Computed values

Formula	Symmetry	Case	Method	Remark	Result	expt.
Hf<sub>4</sub>GaC<sub>2</sub>Sb	P-6m2, #187	-	DFT (r2SCAN)	-	E_above_hull 47 meV/atom; atomization energy per atom 6.58 eV per atom; total DOS at the Fermi energy 0.34 per eV per atom; band value of the electronic specific heat coefficient 6.48 mJ/(mol K²); D<sub>calc</sub> 11.52 g/cc; ΔE<sub>f</sub> with SOC -0.826 eV per atom	-
ZnSi<sub>64</sub>	P-43m, #215	-	DFT (r2SCAN)	-	S<sub>vib</sub> at 50 K 52 J/(mol K); S<sub>vib</sub> at 100 K 260 J/(mol K); S<sub>vib</sub> at 200 K 786 J/(mol K); S<sub>vib</sub> at 298 K 1248 J/(mol K); S<sub>vib</sub> at 600 K 2249 J/(mol K); S<sub>vib</sub> at 1000 K 3048 J/(mol K)	-
K5Np3O12	P-62m	-	r2SCAN+U	-	E_above_hull 52 meV/atom; total DOS at the Fermi energy 0.71 per eV per atom; band value of the electronic specific heat coefficient 33.6 mJ/(mol K²); D<sub>calc</sub> 5.31 g/cc; D(E<sub>F</sub>) with spin-orbit interaction 0.71 per eV per atom	-
ZrV<sub>2</sub>B<sub>6</sub>	P6/mmm, #191	-	DFT (r2SCAN)	-	E_above_hull 89 meV/atom; atomization energy per atom 6.58 eV per atom; total DOS at the Fermi energy 0.40 per eV per atom; band value of the electronic specific heat coefficient 8.46 mJ/(mol K²); D<sub>calc</sub> 5.43 g/cc	-
BaSnAs<sub>2</sub>	I4/mcm, #140	-	r2SCAN+rVV10	-	E_above_hull 1 meV/atom; atomization energy per atom 3.75 eV per atom; total DOS at the Fermi energy 0.02 per eV per atom; band value of the electronic specific heat coefficient 0.20 mJ/(mol K²); D<sub>calc</sub> 6.00 g/cc; ΔE<sub>f</sub> with SOC -0.795 eV per atom	-
Zr3Ru5B2	P4/mbm	-	DFT (r2SCAN)	-	E_above_hull 0.0 meV/atom; atomization energy per atom 6.77 eV per atom; total DOS at the Fermi energy 0.52 per eV per atom; band value of the electronic specific heat coefficient 12.4 mJ/(mol K²); D<sub>calc</sub> 9.42 g/cc	-
AgIn<sub>2</sub>:Ga (5 Ga_In per 16 In sites)	-	-	DFT (r2SCAN)	-	relative volume of formation -3.43 %; formation energy 0.0127 eV/atom; E<sub>hull</sub> (compound itself excluded from the hull) 0.050 eV/atom	-
La<sub>2</sub>YSn	P4/mmm, #123	-	DFT (r2SCAN)	-	E_above_hull 68 meV/atom; atomization energy per atom 4.32 eV per atom; total DOS at the Fermi energy 1.03 per eV per atom; band value of the electronic specific heat coefficient 9.72 mJ/(mol K²); D<sub>calc</sub> 6.57 g/cc; ΔE<sub>f</sub> with SOC -0.510 eV per atom	-
MoNi<sub>9</sub>As<sub>2</sub>	P4/mmm, #123	+2.4% biaxial strain in the (110) plane	PBEsol+DMFT	-	Sommerfeld coefficient γ 54.95 mJ/(mol K²)	-
Mo3Rh2Cu3	R32	-	PBEsol+DMFT	-	Sommerfeld coefficient γ 22.328 mJ/(mol K²)	-
TiB	Pnma	-	DFT (r2SCAN)	-	S<sub>vib</sub> at 50 K 0.2 J/(mol K); S<sub>vib</sub> at 100 K 3.2 J/(mol K); S<sub>vib</sub> at 200 K 14.8 J/(mol K); S<sub>vib</sub> at 298 K 26.8 J/(mol K); S<sub>vib</sub> at 600 K 55.4 J/(mol K); S<sub>vib</sub> at 1000 K 79.4 J/(mol K)	standard entropy 30 J/(mol K) (298 K)
RuZn<sub>15</sub>	P-6m2, #187	-	DFT (r2SCAN)	-	E_above_hull 38 meV/atom; atomization energy per atom 1.82 eV per atom; total DOS at the Fermi energy 0.28 per eV per atom; band value of the electronic specific heat coefficient 10.7 mJ/(mol K²); D<sub>calc</sub> 8.08 g/cc	-
ScRhZn<sub>2</sub>	Pmmn, #59	-	DFT (r2SCAN)	-	E_above_hull 66 meV/atom; atomization energy per atom 3.71 eV per atom; total DOS at the Fermi energy 0.45 per eV per atom; band value of the electronic specific heat coefficient 4.24 mJ/(mol K²); D<sub>calc</sub> 7.60 g/cc	-
zinc tin oxide glass (Sn/(Zn+Sn) = 0.47)	-	-	r2SCAN+rVV10	a learned potential made the glass	vibrational entropy at 300 K 2.57 k_B per atom; phonon zero-point energy 63.7 meV/atom	-
Rh<sub>7</sub>IrAl<sub>8</sub>	P4/mmm, #123	-	r2SCAN, harmonic, at constant volume	-	molar heat capacity at constant volume at 298 K (harmonic, r²SCAN) 354 J/(mol K)	-
Sr3Ca4Zn	P4/mmm	-	DFT (r2SCAN)	-	E_above_hull 41 meV/atom; atomization energy per atom 1.93 eV per atom; total DOS at the Fermi energy 0.75 per eV per atom; band value of the electronic specific heat coefficient 14.24 mJ/(mol K²); D<sub>calc</sub> 2.38 g/cc	-